{"formula": "K2MgNpO6", "sg": "Fm-3m", "xc": "r2SCAN meta-GGA", "EFG Vzz (K) [×10²¹ V/m²]": 0.00, "EFG Vzz (Mg) [×10²¹ V/m²]": 0.00, "EFG Vzz (Np) [×10²¹ V/m²]": 0.00, "EFG Vzz (O) [×10²¹ V/m²]": 3.90, "quadrupole asymmetry parameter for oxygen": 0.00, "O quadrupolar coupling magnitude [MHz]": 2.41}
{"formula": "trigonal NaTlUF6", "sg": "P-31c", "xc": "r2SCAN+U shifted to the HSE06 gap", "ordinary refractive index at 589 nm": 1.54, "nc(589 nm)": 1.52}
{"formula": "orthorhombic Cs2TlCl5", "sg": "Pnma", "xc": "r2SCAN and r2SCAN+rVV10", "remark": "has imaginary modes", "electronic part of the relative permittivity (εel)": 3.18, "ε_ionic": 5.49, "RI": 1.78, "optical birefringence": 0.031, "reflectance in the transparent region below the gap": 0.079, "electronic polarizability [Å³ per formula unit]": 25.7}
{"formula": "orthorhombic BaMg2Se3", "sg": "Immm", "case": "300 K", "xc": "r2SCAN+rVV10", "median mean free path (MFP) of heat-conducting phonons [nm]": 8.7, "median vg (heat carriers) [km/s]": 2.1, "median relaxation time of heat-carrying phonons [ps]": 4.9}